DFT results

formula, symmetry, system, functional, remark, result
C10H8ClMnN3O2, P-1, -, r2SCAN+rVV10, -, bulk modulus B 12 GPa
IrGaS3, P2_1/m, evaluated at temperature T = 600 K, r2SCAN+rVV10, -, 50% thermal conductivity accumulation frequency at 100 nm grain size 70 cm^-1; 90% thermal conductivity accumulation frequency at 100 nm grain size 135 cm^-1
SnMnSb2O8, Cmmm, "(010) face, 3.4 Å thick", DFT-PBEsol, not the ground state, magnetic moment 0.26 μ_B/atom
amorphous Fe77B9Ta9Si5, -, -, DFT-r2SCAN, a learned potential made the glass, material density 8.626 g/cm^3; mean coordination number ⟨r⟩ 12.35; average bond length d_avg 2.566 Å; formation energy 0.042 eV/atom